DFT results

Mo substituting for Y in fergusonite YNbO4 (C2/c) (1 in 4) was studied in r2SCAN0, where its computed energy separation between the highest filled and lowest empty states equals 3.866 eV and its cell spin magnetic moment equals 3 μ_B.
2H-LiNbS2 (wavelength: 248) was studied in HSE06, where its refractive index n at 248 nm from the HSE06 band structure equals 3.19 and its birefringence at 248 nm from the HSE06 band structure equals 0.647.
Ca(BF4)F (C2/c) was studied in r²SCAN (remark: has imaginary modes; without LO-TO splitting), where its highest-frequency Γ mode without LO–TO splitting equals 1104 cm⁻¹.
KAgNiCl6 (P312) was studied in r2SCAN+U+rVV10 shifted to the HSE06 gap, where its real part of the refractive index at 589 nm with the electric field perpendicular to c equals 2.83 and its refractive index n in the crystallographic c direction at λ = 589 nm equals 1.84.
Heusler MnRh2Si was studied in PBEsol+DMFT, where its computed band gap equals 0.0 eV.
Within r2SCANh, CuIn2AsTe2 (I-4m2) is found to have a computed band gap of 0.6 eV.
Within HSE06, Zn2(TeO3)Cl2 (Pccn) is found to have a computed band gap of 5.0 eV.
Within r²SCAN, Li4GeRuO6 (C2) is found to have a magnitude of the Ru quadrupole coupling constant of 216 MHz and a maximum ruthenium nuclear quadrupole resonance (NQR) frequency of 64.9 MHz.
Within r2SCAN+U+rVV10, TlFe2Cl6 (C2) is found to have a magnetic moment of 0.0 Bohr magnetons per atom.
RbIrTe2 (P63/mmc) was studied in MACE-MPA-0+D3(BJ) (machine-learned potential), where its lowest Γ-point phonon frequency excluding acoustic modes (imaginary reported as negative) equals 25.21 cm⁻¹.
Within r²SCAN, Sc3TiAl8 (R3m) is found to have a maximum ρλ over the transport axes of 28.9 ×10⁻¹⁶ Ω m² and a degree of transport spin polarisation of -24 %.
FrAuSn2 (Cmcm) was studied in r²SCAN, where its maximum ρλ over the transport axes equals 680 ×10⁻¹⁶ Ω m².